Computed values

## LaScO$_{3}$ (001) deposited on PbS (110)
r²SCAN+rVV10 with HSE06 band edges results
valence-band offset (LaScO$_{3}$ minus PbS): -2.26 eV
conduction-band offset (LaScO$_{3}$ minus PbS): 3.14 eV

## tetragonal ZrO$_{2}$ (101) deposited on Bi$_{2}$Te$_{2}$S (0001)
r²SCAN+rVV10 with HSE06 band edges results
valence-band offset (ZrO$_{2}$ minus Bi$_{2}$Te$_{2}$S): -2.64 eV

## MgGeN$_{2}$ (010) deposited on AlAs (110)
r²SCAN+rVV10 with HSE06 band edges results
valence-band offset (MgGeN$_{2}$ minus AlAs): -1.72 eV
conduction-band offset (MgGeN$_{2}$ minus AlAs): 0.463 eV

## BaSiN$_{2}$ (010) deposited on CaTiO$_{3}$ (001)
r²SCAN+rVV10 with HSE06 band edges results
valence-band offset (BaSiN$_{2}$ minus CaTiO$_{3}$): 3.31 eV
conduction-band offset (BaSiN$_{2}$ minus CaTiO$_{3}$): 3.52 eV

## F-43m AlP(110) on F-43m AlSb(110)
r²SCAN+rVV10 with HSE06 band edges results
valence-band offset (AlP minus AlSb): -1.14 eV
conduction-band offset (AlP minus AlSb): -0.42 eV

## NaCl (110) deposited on Na$_{2}$PtO$_{2}$ (001)
r²SCAN+rVV10 with HSE06 band edges results
valence-band offset (NaCl minus Na$_{2}$PtO$_{2}$): -3.47 eV
conduction-band offset (NaCl minus Na$_{2}$PtO$_{2}$): 0.0282 eV

## CuInSe$_{2}$ (101) deposited on CdSnP$_{2}$ (101), fit 2
r²SCAN+rVV10 with dielectric-dependent hybrid r²SCAN band edges results
remark: this method missed its lab check
valence-band offset (CuInSe$_{2}$ minus CdSnP$_{2}$): -0.25 eV
conduction-band offset (CuInSe$_{2}$ minus CdSnP$_{2}$): -0.77 eV

## Fm-3m SrO(100) on P21/m V2O5(001)
r²SCAN+rVV10 with HSE06 band edges results
valence-band offset (SrO minus V$_{2}$O$_{5}$): 1.74 eV
conduction-band offset (SrO minus V$_{2}$O$_{5}$): 3.68 eV